DFT results

Within r2SCAN, RbCr3S5 (space group C2/m) (at a temperature of 300 K) is found to have a lattice thermal conductivity κ_L in the a direction of 2.9 W/m-K, a lattice thermal conductivity along the b axis of 11 W/m-K and a lattice thermal conductivity along [001] of 4.6 W/m-K. Within r2SCAN, BiRhTiO6 (space group P312) (at a temperature of 600 K) (remark: metallic, and in good metals electrons carry most of the heat; the lattice part leaves out scattering by electrons, so may be too high) is found to have a lattice thermal conductivity κ_L in the a direction of 2.8 W/m-K, a lattice thermal conductivity along the b axis of 2.8 W/m-K and a lattice thermal conductivity along [001] of 2.4 W/m-K. MgHgS2 (space group Cm) (at a temperature of 300 K) was studied in r2SCAN, where its lattice thermal conductivity κ_L in the a direction equals 1.2 W/m-K, its lattice thermal conductivity along the b axis equals 2.8 W/m-K and its lattice thermal conductivity along [001] equals 1.0 W/m-K. Within r2SCAN, CaTaAsO6 (space group P-31c) (at a temperature of 300 K) is found to have a lattice component of thermal conductivity (κ_l) of 5.8 W/m-K, a monoisotopic lattice thermal conductivity of 5.8 W/m-K, a lattice thermal conductivity at a crystallite size of 100 nm of 4.0 W/m-K, a lattice heat diffusivity of 2.4 mm²/s, a constant-volume volumetric heat capacity ρc_v of 2.43 MJ/(m³ K) and a heat-capacity-weighted anharmonic linewidth (% of frequency) of 1.9. Ag2Ga2Te3Se (space group C2) (at a temperature of 300 K) was studied in r2SCAN+rVV10, where its lattice component of thermal conductivity (κ_l) equals 1.0 W/m-K, its monoisotopic lattice thermal conductivity equals 1.1 W/m-K, its lattice thermal conductivity at a crystallite size of 100 nm equals 0.77 W/m-K, its lattice heat diffusivity equals 0.76 mm²/s, its constant-volume volumetric heat capacity ρc_v equals 1.39 MJ/(m³ K) and its heat-capacity-weighted anharmonic linewidth (% of frequency) equals 4.0. Within r2SCAN, monoclinic silicon pyrophosphate (space group P21/c) (at a temperature of 600 K) is found to have a lattice component of thermal conductivity (κ_l) of 4.4 W/m-K, a monoisotopic lattice thermal conductivity of 4.4 W/m-K, a lattice thermal conductivity at a crystallite size of 100 nm of 3.9 W/m-K, a lattice heat diffusivity of 1.4 mm²/s, a constant-volume volumetric heat capacity ρc_v of 3.08 MJ/(m³ K) and a heat-capacity-weighted anharmonic linewidth (% of frequency) of 2.7. Within r2SCAN+rVV10, WMo3Se4S4 (space group P3m1) (at a temperature of 600 K) is found to have a lattice component of thermal conductivity (κ_l) of 23 W/m-K, a monoisotopic lattice thermal conductivity of 25 W/m-K, a lattice thermal conductivity at a crystallite size of 100 nm of 14 W/m-K, a lattice heat diffusivity of 11 mm²/s, a constant-volume volumetric heat capacity ρc_v of 2.07 MJ/(m³ K) and a heat-capacity-weighted anharmonic linewidth (% of frequency) of 0.50. RhSbP (space group P21/c) (at a temperature of 300 K) was studied in r2SCAN, where its lattice component of thermal conductivity (κ_l) equals 25 W/m-K, its monoisotopic lattice thermal conductivity equals 25 W/m-K, its lattice thermal conductivity at a crystallite size of 100 nm equals 10 W/m-K, its lattice heat diffusivity equals 12 mm²/s, its constant-volume volumetric heat capacity ρc_v equals 2.01 MJ/(m³ K) and its heat-capacity-weighted anharmonic linewidth (% of frequency) equals 0.40. NaLiNi(PO4)F (space group P21/c) (at 300 K) was studied in r2SCAN+U, where its lattice component of thermal conductivity (κ_l) equals 2.4 W/m-K, its monoisotopic lattice thermal conductivity equals 2.4 W/m-K, its lattice thermal conductivity at a crystallite size of 100 nm equals 2.1 W/m-K, its lattice heat diffusivity equals 0.85 mm²/s, its constant-volume volumetric heat capacity ρc_v equals 2.82 MJ/(m³ K) and its heat-capacity-weighted anharmonic linewidth (% of frequency) equals 3.2. Within r2SCAN, CdAl4P4Se (space group R3m) (at a temperature of 600 K) is found to have a lattice component of thermal conductivity (κ_l) of 7.4 W/m-K, a monoisotopic lattice thermal conductivity of 7.5 W/m-K, a lattice thermal conductivity at a crystallite size of 100 nm of 5.6 W/m-K, a lattice heat diffusivity of 4.1 mm²/s, a constant-volume volumetric heat capacity ρc_v of 1.82 MJ/(m³ K) and a heat-capacity-weighted anharmonic linewidth (% of frequency) of 1.4. Within r2SCAN, K5Pr4Si4O16F (space group I-4) (at a temperature of 300 K) is found to have a lattice component of thermal conductivity (κ_l) of 2.2 W/m-K, a monoisotopic lattice thermal conductivity of 2.2 W/m-K, a lattice thermal conductivity at a crystallite size of 100 nm of 1.7 W/m-K, a lattice heat diffusivity of 0.98 mm²/s, a constant-volume volumetric heat capacity ρc_v of 2.21 MJ/(m³ K) and a heat-capacity-weighted anharmonic linewidth (% of frequency) of 2.2. Within r2SCAN, Na5AmO6 (space group C2/m) (at 300 K) is found to have a lattice component of thermal conductivity (κ_l) of 2.6 W/m-K, a monoisotopic lattice thermal conductivity of 2.6 W/m-K, a lattice thermal conductivity at a crystallite size of 100 nm of 2.1 W/m-K, a lattice heat diffusivity of 0.97 mm²/s, a constant-volume volumetric heat capacity ρc_v of 2.72 MJ/(m³ K) and a heat-capacity-weighted anharmonic linewidth (% of frequency) of 5.0. MnScInS4 (space group Imma) (at a temperature of 300 K) was studied in r2SCAN, where its lattice component of thermal conductivity (κ_l) equals 5.4 W/m-K, its monoisotopic lattice thermal conductivity equals 5.4 W/m-K, its lattice thermal conductivity at a crystallite size of 100 nm equals 2.6 W/m-K, its lattice heat diffusivity equals 3.1 mm²/s, its constant-volume volumetric heat capacity ρc_v equals 1.74 MJ/(m³ K) and its heat-capacity-weighted anharmonic linewidth (% of frequency) equals 2.4. Within r2SCAN, alpha-dysprosium(III) sulfide (at a temperature of 300 K) is found to have a lattice thermal conductivity κ_L in the a direction of 2.0 W/m-K, a lattice thermal conductivity along the b axis of 3.9 W/m-K and a lattice thermal conductivity along [001] of 1.7 W/m-K. Within r2SCAN+rVV10, AlSb (space group F-43m) (at 600 K) is found to have a lattice component of thermal conductivity (κ_l) of 23 W/m-K, a monoisotopic lattice thermal conductivity of 23 W/m-K, a lattice thermal conductivity at a crystallite size of 100 nm of 9.9 W/m-K, a lattice heat diffusivity of 17 mm²/s, a constant-volume volumetric heat capacity ρc_v of 1.38 MJ/(m³ K) and a heat-capacity-weighted anharmonic linewidth (% of frequency) of 0.62. Within r2SCAN, Ca2SiF8 (space group C2/m) (at 300 K) is found to have a lattice component of thermal conductivity (κ_l) of 4.0 W/m-K, a monoisotopic lattice thermal conductivity of 4.0 W/m-K, a lattice thermal conductivity at a crystallite size of 100 nm of 3.4 W/m-K, a lattice heat diffusivity of 1.5 mm²/s and a constant-volume volumetric heat capacity ρc_v of 2.67 MJ/(m³ K).